First-principles data

## Zr₂VIr₃ intermetallic [P6₃/mmc, hexagonal]
r2SCAN results
hull distance: 0.0 meV per atom
cohesion energy: 7.10 eV/atom
density of states at the Fermi level: 0.96 per eV per atom
Sommerfeld parameter γ from the bare DOS at E_F: 13.56 mJ/(mol K²)
mass density: 13.55 g/cm³
formation energy with SOC: -0.875 eV/atom

## Sc₅RuAl₂ intermetallic [Pbam, orthorhombic]
r2SCAN results
hull distance: 37 meV per atom
cohesion energy: 4.63 eV/atom
density of states at the Fermi level: 0.66 per eV per atom
Sommerfeld parameter γ from the bare DOS at E_F: 12.40 mJ/(mol K²)
mass density: 3.93 g/cm³

## KLiS [P4/nmm]
PBEsol results
S_298.15: 86.82 J/(mol K)

## Sc₂RuCd₂ intermetallic [I4/mmm, tetragonal]
PBEsol+DMFT results
γ: 5.595 mJ/(mol K²)

## Ca2RuGa [R3m]
PBEsol+DMFT results
γ: 8.640 mJ/(mol K²)

## Au₂PdSn intermetallic [I4̄m2, tetragonal]
r2SCAN results
hull distance: 85 meV per atom
cohesion energy: 3.72 eV/atom
density of states at the Fermi level: 0.40 per eV per atom
Sommerfeld parameter γ from the bare DOS at E_F: 3.72 mJ/(mol K²)
mass density: 14.41 g/cm³
formation energy with SOC: -0.164 eV/atom

## manganese iron selenide (Mn₃FeSe₆) [R3, rhombohedral]
r2SCAN results
hull distance: 68 meV per atom
cohesion energy: 3.58 eV/atom
density of states at the Fermi level: 0.34 per eV per atom
Sommerfeld parameter γ from the bare DOS at E_F: 8.0 mJ/(mol K²)
mass density: 5.60 g/cm³

## Co₂GaAl intermetallic [Fm3̄m, cubic]
PBEsol+DMFT results
γ: 5.580 mJ/(mol K²)

## copper nickel indium antimonide (CuNi₂InSb) [P3m1, trigonal]
PBEsol+DMFT results
γ: 4.990 mJ/(mol K²)

## Ni₂PdCu₃ intermetallic [R3̄m, rhombohedral]
r2SCAN results
hull distance: 79 meV per atom
cohesion energy: 4.17 eV/atom
density of states at the Fermi level: 0.69 per eV per atom
Sommerfeld parameter γ from the bare DOS at E_F: 9.72 mJ/(mol K²)
mass density: 9.74 g/cm³

## La₃IrIn intermetallic [P2₁/m, monoclinic]
r2SCAN results
hull distance: 24 meV per atom
cohesion energy: 4.92 eV/atom
density of states at the Fermi level: 0.81 per eV per atom
Sommerfeld parameter γ from the bare DOS at E_F: 9.50 mJ/(mol K²)
mass density: 7.69 g/cm³
formation energy with SOC: -0.645 eV/atom

## TiMo₂SSe₅ [P3m1, trigonal]
PBEsol+DMFT results
γ: 8.982 mJ/(mol K²)

## Ni₂Rh₆Pt intermetallic [C2/m, monoclinic]
r2SCAN results
hull distance: 45 meV per atom
cohesion energy: 5.28 eV/atom
density of states at the Fermi level: 1.28 per eV per atom
Sommerfeld parameter γ from the bare DOS at E_F: 27.18 mJ/(mol K²)
mass density: 12.85 g/cm³
formation energy with SOC: 0.010 eV/atom

## RbFeCoP2 [I-4m2]
r2SCAN results
hull distance: 13 meV per atom
cohesion energy: 3.91 eV/atom
density of states at the Fermi level: 0.15 per eV per atom
Sommerfeld parameter γ from the bare DOS at E_F: 1.75 mJ/(mol K²)
mass density: 4.50 g/cm³

## TaNi2TeSe2 [P21/m]
r2SCAN+rVV10 results
hull distance: 20 meV per atom
cohesion energy: 4.88 eV/atom
density of states at the Fermi level: 0.43 per eV per atom
Sommerfeld parameter γ from the bare DOS at E_F: 6.12 mJ/(mol K²)
mass density: 7.68 g/cm³
formation energy with SOC: -0.536 eV/atom

## copper titanium telluride (CuTi₂Te₄) [Fd3̄m, cubic]
r2SCAN+rVV10 results
hull distance: 41 meV per atom
cohesion energy: 4.10 eV/atom
density of states at the Fermi level: 0.50 per eV per atom
Sommerfeld parameter γ from the bare DOS at E_F: 8.19 mJ/(mol K²)
mass density: 6.16 g/cm³
formation energy with SOC: -0.664 eV/atom